With r2SCAN+rVV10, we obtain for AgSn2Sb (R-3m) a ρλ product along the least favorable axis of 12.2 ×10⁻¹⁶ Ω m². With r2SCAN meta-GGA, we obtain for monoclinic palladium platinum boride (PdPt2B2) (Cc, No. 9) a stiffness coefficient c11 of 281 GPa, a stiffness coefficient c12 of 191 GPa, a stiffness coefficient c13 of 172 GPa, a stiffness coefficient c22 of 336 GPa, a stiffness coefficient c23 of 210 GPa and a stiffness coefficient c33 of 372 GPa. Calculations on monoclinic nickel palladium telluride (Ni5PdTe12) (C2/m, No. 12) with r2SCAN+rVV10 yield a N_3d(EF) of Ni in states/(eV·Ni atom) of 0.44, a N_4d(EF) of Pd in states/(eV·Pd atom) of 0.20, a N_5s(EF) of Te in states/(eV·Te atom) of 0.019 and a N_5p(EF) of Te in states/(eV·Te atom) of 0.44. With r2SCAN meta-GGA, we obtain for hexagonal Ti3Mo3Ge2Si (P-62m, No. 189) (uniaxial strain ε = -2% along [0001]) a lowest zone-center optical phonon frequency (negative if imaginary) of 128.3 cm-1. Calculations on orthorhombic magnesium cadmium selenide (Mg2CdSe3) (Cmc2_1, No. 36) with HSEsol, of the electrons alone, at long wavelengths yield a birefringence δ of 0.021 and a real part of the refractive index of 2.186. With r2SCAN meta-GGA, we obtain for monoclinic Ag13(AsO4)3I4 (P2_1/m, No. 11) an energy above the hull (EAH) of 8 meV per atom, an atomization energy per atom of 3.30 eV atom⁻¹, a density of 6.57 g/cm3 and a formation energy E_f calculated with spin–orbit coupling (SOC) of -0.633 eV atom⁻¹. Calculations on trigonal cesium lithium uranium chloride (Cs3Li2UCl9) (P-3m1, No. 164) with r2SCAN+U yield an energy above the hull (EAH) of 15 meV per atom and a density of 3.57 g/cm3. With r2SCAN+rVV10, we obtain for triclinic C18H28N4O2S2Si (P-1, No. 2) a V/N of 9 Å^3/atom. With r2SCAN+D3(BJ), we obtain for wurtzite GaP an average ε∞ of 9.136 and a zero-frequency electronic refractive index (directional average) of 3.022. When GaP (sphalerite, F-43m) is measured, the refractive index is 3.37. When GaP (zincblende, F-43m) is measured, the electronic permittivity is 9.11 (300 K, derived from refractive index data). Calculations on tetragonal Rb2TeBr6 (I4/m, No. 87) with rev-vdW-DF2 (remark: doubtful: it includes the strain energy of another functional's geometry) yield an enthalpy of formation of -1.3 eV atom⁻¹. With r2SCAN meta-GGA, we obtain for Mg2PdO4 (Cmmm) an enthalpy of formation of -2.0 eV atom⁻¹. With r2SCAN meta-GGA, we obtain for tetragonal CoRhPt intermetallic (I4mm, No. 107) a real dielectric function ε1(633 nm) of -22 and an imaginary part of the dielectric function at 633 nm of 26. Calculations on CoFeB metallic glass (atomic ratio Co:Fe:B = 52:36:12) with r2SCAN meta-GGA (remark: a learned potential made the glass) yield a density of 8.09 g/cm3. With PET-OMAD-S+D3(BJ) (machine-learned potential), we obtain for Cu2CdSnSe3Te (Cm) (-1.5% biaxial strain in the (010) plane) (remark: without LO-TO splitting) an ω_max(Γ) of 234 cm-1. Calculations on negative charge carriers (e⁻) in C15 PrPt2 with r2SCAN + spin-orbit coupling (remark: The undoped crystal's own electrons and holes change the coefficient by 10 μV/K or more up to 10²¹ per cm³ at 300 K, up to 10²¹ at 600 K and up to 10²¹ at 900 K, and the second set's often at heavier doping and lower temperature too. Those values, of which some even have their sign reversed, hang on the overlap, and on giving electrons and holes the same relaxation time) yield a Seebeck coefficient S at T = 300 K and doping concentration 1e+18 cm⁻³ of 20 uV/K, a Seebeck coefficient S at T = 300 K and doping concentration 1e+19 cm⁻³ of 20 uV/K, a Seebeck coefficient S at T = 300 K and doping concentration 1e+20 cm⁻³ of 21 uV/K and a Seebeck coefficient S at T = 300 K and doping concentration 1e+21 cm⁻³ of 18 uV/K. With r2SCAN meta-GGA, we obtain for orthorhombic La3Pd5 intermetallic (Cmcm, No. 63) a density of states at the Fermi energy of 0.45 per eV per atom. Calculations on Ir-193 Moessbauer spectrometry of tetragonal Sc2IrPt intermetallic (P4/mmm, No. 123) with r2SCAN meta-GGA yield a δIS (Ir, rel. to Ir metal) of 1.23 mm/s. With r2SCAN meta-GGA, we obtain for orthorhombic Y3Sc4Ir4 intermetallic (Immm, No. 71) a N(EF) with SOC of 0.55 per eV per atom and an E_coh (SOC) of 5.70 eV atom⁻¹. Calculations on Zr2BS (P63/mmc) with r2SCAN meta-GGA yield a 4d orbital population per Zr atom (occupied states) of 2.9, a centre of gravity of the occupied Zr 4d states with respect to the Fermi energy of -2.76 eV, a 2p orbital population per B atom (occupied states) of 2.6, a centre of gravity of the occupied B 2p states with respect to the Fermi energy of -1.88 eV, a 3p orbital population per S atom (occupied states) of 4.6 and a centre of gravity of the occupied S 3p states with respect to the Fermi energy of -4.78 eV. Calculations on tetragonal ordered Mg0.5Zn0.5Zr2 (P4/mmm, No. 123) with r2SCAN meta-GGA yield a N_4d(EF) of Zr in states/(eV·Zr atom) of 1.11 and a N_3d(EF) of Zn in states/(eV·Zn atom) of 0.023. Calculations on Sr2Cu2CoO2S2 (I4/mmm) with r2SCAN meta-GGA yield a first moment of the normalized strontium partial phonon density of states of 132 cm-1, a first moment of the normalized copper partial phonon density of states of 87 cm-1, a first moment of the normalized cobalt partial phonon density of states of 212 cm-1, a first moment of the normalized oxygen partial phonon density of states of 359 cm-1 and a first moment of the normalized sulfur partial phonon density of states of 216 cm-1. With r2SCAN+rVV10 shifted to the HSE06 gap, we obtain for Ag3TeSe3Cl (R3m) a RI (long-wavelength limit) of 2.62, a high-frequency relative permittivity of 6.84, an index of refraction at 589 nm of 3.15, a long-wavelength Δn of 0.271, a Δn at 589 nm of 0.646 and a direct absorption edge (α = 1 μm⁻¹) of 2.20 eV. With r2SCAN+rVV10, we obtain for tetragonal rubidium gold chloride (Rb5AuCl4) (I4/mmm, No. 139) a K/μ of 2.16, a longitudinal wave velocity of 2.81 km s⁻¹, a transverse sound velocity of 1.50 km s⁻¹, a vm of 1.68 km s⁻¹, a characteristic Debye temperature Θ of 151 K and a minimum phonon thermal conductivity of 0.30 W m-1 K-1. With r2SCAN meta-GGA, we obtain for orthorhombic nickel cadmium phosphide (Ni4CdP3) (Imm2, No. 44) an EFG tensor eigenvalue Vzz for Cd of 3.82 ×10²¹ V/m² and an asymmetry parameter η of the Cd EFG tensor of 0.21.